DFT results

AlTlK2F6 (#148); DFT-r2SCAN; enthalpy of formation -3.18 eV atom⁻¹
rhombohedral AlF3 (0001) with a face-centered cubic Rh (111) overlayer; r2SCAN+rVV10 (remark: this method failed a lab check: work of separation); work of separation 0.69 J/m²
GaZnSb2 (#122); r2SCAN+rVV10; density of states at the Fermi level 0.54 per eV per atom
Sc3IrC4 (C2/m); r2SCAN with spin–orbit coupling (remark: The undoped crystal's own electrons and holes change the coefficient by 10 μV/K or more up to 10²¹ per cm³ at 300 K, up to 10²¹ at 600 K and up to 10²¹ at 900 K, and the second set's often at heavier doping and lower temperature too. Those values hang on the overlap, and on giving electrons and holes the same relaxation time. r2SCAN can close a real gap); electrical conductivity per relaxation time σ/τ of the undoped material at 300 K 62 ×10¹⁸ per Ω m s; electrical conductivity per relaxation time σ/τ of the undoped material at 600 K 72 ×10¹⁸ per Ω m s; electrical conductivity per relaxation time σ/τ of the undoped material at 900 K 82 ×10¹⁸ per Ω m s
Bi2PdCaO6 (#146); DFT-PBEsol; bulk modulus B0 103 GPa
GaAg14Ge (#38), neutral gallium self-interstitial (Ga_i), 32-atom cell, from the pure elements; DFT-r2SCAN; formation energy E_f 1.55 eV
Ru2MoV3 (#123); DFT-r2SCAN; logarithmic volume derivative of the magnetic moment 6.82; inverse volume compressibility 253 GPa
V10ZrHf (#12); DFT-PBEsol; near-Fermi-level density of states (DOS, window half-width ≈ 0.4 eV) 1.615 states/eV per atom
Bi2In2AuAg (#22); PET-MAD-S 1.6 (machine-learned potential) (remark: without LO-TO splitting); maximum zone-center phonon frequency (no LO-TO splitting) 139 1/cm
ZnCd2Se2S (#36), sulfur vacancy (V_S); DFT-HSE06 (remark: further charges may be stable); (2+/0) transition level above the valence band 1.03 eV; (2+/0) transition level below the conduction band 1.00 eV
C4H12AlF5N10 (#43); r2SCAN with spin–orbit coupling; spin splitting ΔEVB 0.00 meV; magnitude of the conduction-band spin splitting 0.00 meV
Mo2AsP (#44); DFT-r2SCAN; small-sphere absorption in water over the 400–700 nm range 12 μm²/μm³; small-sphere absorption in water over the 700–1350 nm range 5.7 μm²/μm³